Compound, Space group, Functional, Remark, "E_mix (ref. PbO and SrO, both P4/nmm) [meV/atom]"
SrPb₃O₄, I4mm, rVV10, doubtful: the cell and its end members may not have kept one structure, 5.172